Task: estimate the r²SCAN+rVV10 shifted to the HSE06 gap result for C40H24CuN6O6 (P-1).
Answer: computed absorption onset energy minus bandgap 0.08 eV, direct absorption onset at α = 10 μm⁻¹ 3.81 eV and direct contribution to the absorption coefficient at 589 nm 0.00 per μm

Q: What does r²SCAN+rVV10 shifted to the HSE06 gap give for Ca(N<sub>3</sub>)<sub>2</sub>·2H<sub>2</sub>O (P2<sub>1</sub>/c, #14)?
A: The computed absorption onset energy minus bandgap is 0.14 eV, the direct absorption onset at α = 10 μm⁻¹ is 5.98 eV, the direct contribution to the absorption coefficient at 589 nm is 0.00 per μm and the ideal PCE at 0.5 μm absorber thickness (direct transitions only) is 0.0 %.

Q: What does r²SCAN shifted to the HSE06 gap give for SrGdCuSe<sub>2</sub>S (Cmcm, #63)?
A: The computed absorption onset energy minus bandgap is 0.66 eV, the direct absorption onset at α = 10 μm⁻¹ is 3.25 eV, the direct contribution to the absorption coefficient at 589 nm is 0.00 per μm and the ideal PCE at 0.5 μm absorber thickness (direct transitions only) is 8.9 %.

Task: estimate the r²SCAN shifted to the HSE06 gap result for Gd<sub>2</sub>UN<sub>4</sub> (Pbam, #55).
Answer: computed absorption onset energy minus bandgap 0.43 eV, direct absorption onset at α = 10 μm⁻¹ 3.08 eV, direct contribution to the absorption coefficient at 589 nm 0.00 per μm and ideal PCE at 0.5 μm absorber thickness (direct transitions only) 5.9 %

Q: What does r²SCAN shifted to the HSE06 gap give for Ag<sub>3</sub>IrF<sub>6</sub> (P2<sub>1</sub>/c, #14)?
A: The computed absorption onset energy minus bandgap is 0.63 eV, the direct absorption onset at α = 10 μm⁻¹ is 4.64 eV, the direct contribution to the absorption coefficient at 589 nm is 0.063 per μm and the ideal PCE at 0.5 μm absorber thickness (direct transitions only) is 10.3 %.

Task: estimate the r²SCAN shifted to the HSE06 gap result for La<sub>3</sub>TcO<sub>6</sub>(BO<sub>3</sub>) (P6<sub>3</sub>, #173).
Answer: computed absorption onset energy minus bandgap 0.07 eV, direct absorption onset at α = 10 μm⁻¹ 4.30 eV, direct contribution to the absorption coefficient at 589 nm 0.00 per μm and ideal PCE at 0.5 μm absorber thickness (direct transitions only) 7.1 %

Task: estimate the r²SCAN+rVV10 shifted to the HSE06 gap result for C<sub>12</sub>H<sub>10</sub>N<sub>2</sub> (Pc, #7).
Answer: computed absorption onset energy minus bandgap 0.12 eV, direct absorption onset at α = 10 μm⁻¹ 3.31 eV, direct contribution to the absorption coefficient at 589 nm 0.00 per μm and ideal PCE at 0.5 μm absorber thickness (direct transitions only) 2.3 %

Task: estimate the r²SCAN shifted to the HSE06 gap result for Cu<sub>2</sub>CdSiSe<sub>4</sub> (I-42m, #121).
Answer: computed absorption onset energy minus bandgap 0.04 eV, direct absorption onset at α = 10 μm⁻¹ 2.70 eV, direct contribution to the absorption coefficient at 589 nm 4.6 per μm and ideal PCE at 0.5 μm absorber thickness (direct transitions only) 29.9 %

Task: estimate the r²SCAN+rVV10 shifted to the HSE06 gap result for TaCl<sub>4</sub> (C2/m, #12).
Answer: computed absorption onset energy minus bandgap 0.76 eV, direct absorption onset at α = 10 μm⁻¹ 3.79 eV, direct contribution to the absorption coefficient at 589 nm 0.00 per μm and ideal PCE at 0.5 μm absorber thickness (direct transitions only) 6.1 %

Task: estimate the r²SCAN+rVV10 shifted to the HSE06 gap result for AgIBr (P-1, #2).
Answer: computed absorption onset energy minus bandgap 0.17 eV, direct absorption onset at α = 10 μm⁻¹ 1.81 eV and ideal PCE at 0.5 μm absorber thickness (direct transitions only) 24.3 %

Task: estimate the r²SCAN shifted to the HSE06 gap result for Li<sub>4</sub>IrTcO<sub>6</sub> (C2, #5).
Answer: computed absorption onset energy minus bandgap 0.03 eV, direct absorption onset at α = 10 μm⁻¹ 2.34 eV, direct contribution to the absorption coefficient at 589 nm 2.2 per μm and ideal PCE at 0.5 μm absorber thickness (direct transitions only) 22.4 %

Q: What does r²SCAN shifted to the HSE06 gap give for K<sub>3</sub>WN<sub>3</sub> (Cmcm, #63)?
A: The computed absorption onset energy minus bandgap is 0.12 eV, the direct absorption onset at α = 10 μm⁻¹ is 2.74 eV, the direct contribution to the absorption coefficient at 589 nm is 0.00 per μm and the ideal PCE at 0.5 μm absorber thickness (direct transitions only) is 10.0 %.

Task: estimate the r²SCAN+rVV10 shifted to the HSE06 gap result for C<sub>15</sub>H<sub>15</sub>NO<sub>2</sub> (P-1, #2).
Answer: computed absorption onset energy minus bandgap 0.07 eV, direct absorption onset at α = 10 μm⁻¹ 2.58 eV, direct contribution to the absorption coefficient at 589 nm 0.00 per μm and ideal PCE at 0.5 μm absorber thickness (direct transitions only) 13.7 %

Q: What does r²SCAN shifted to the HSE06 gap give for K<sub>4</sub>PaO<sub>5</sub> (P-1, #2)?
A: The computed absorption onset energy minus bandgap is 0.04 eV, the direct absorption onset at α = 10 μm⁻¹ is 1.42 eV, the direct contribution to the absorption coefficient at 589 nm is 1.6 per μm and the ideal PCE at 0.5 μm absorber thickness (direct transitions only) is 29.0 %.

Task: estimate the r²SCAN+rVV10 shifted to the HSE06 gap result for Tl3NdSb2Se6 (C2/m) (remark: 4f levels left out).
Answer: computed absorption onset energy minus bandgap 0.38 eV, direct absorption onset at α = 10 μm⁻¹ 1.85 eV, direct contribution to the absorption coefficient at 589 nm 22 per μm and ideal PCE at 0.5 μm absorber thickness (direct transitions only) 23.0 %

Q: What does r²SCAN shifted to the HSE06 gap give for LiCaPdF6 (P42nm)?
A: The computed absorption onset energy minus bandgap is 0.08 eV, the direct absorption onset at α = 10 μm⁻¹ is 5.81 eV, the direct contribution to the absorption coefficient at 589 nm is 0.00 per μm and the ideal PCE at 0.5 μm absorber thickness (direct transitions only) is 3.4 %.